Simulation summary

Mg4Au3In (R-3m) was studied in DFT-r2SCAN, where its unit cell volume (hexagonal axes) equals 442.6 Å³ and its number of formula units Z equals 3.